Simulation summary

Task: estimate the r²SCAN+rVV10 result for ZnMoSeO6 [No. 18].
Answer: total spin moment 0.00 μB/formula unit

Q: What does PBEsol give for In2CuMnS4 [No. 38] (remark: another spin order may be lower)?
A: The net moment is 4.16 μB/formula unit.

Q: What does r²SCAN give for YMn2Ga5 [No. 139]?
A: The total magnetic moment per formula unit is 0.00 μB.

Q: What does r²SCAN+rVV10 give for K3RhCl6 [No. 14]?
A: The net magnetic moment is 0.00 μB/formula unit.